First-principles data

## Br6 Os1 Tl2 (space group I4/mmm, no. 139)
r2SCAN+rVV10 results
mean net atomic charge of Tl from Bader analysis: 0.74 e
mean net atomic charge of Os from Bader analysis: 1.13 e
mean net atomic charge of Br from Bader analysis: -0.44 e

## In1 Y3 Zn2 (space group P4/mmm, no. 123)
DFT-r2SCAN results
mean net atomic charge of Y from Bader analysis: 1.45 e
mean net atomic charge of Zn from Bader analysis: -1.46 e
mean net atomic charge of In from Bader analysis: -1.44 e